{"formula": "Al5GaN6", "sg": "P4/mmm", "xc": "DFT-LDA", "volume of the conventional unit cell [Å³]": 99.57, "number of formula units Z": 1, "volume per atom [Å³]": 8.298}
{"formula": "V₂Fe₈Co₁₃B₆", "sg": "Fm3̄m", "xc": "DFT (PBE)", "volume of the conventional unit cell (116 atoms) [Å³]": 1148}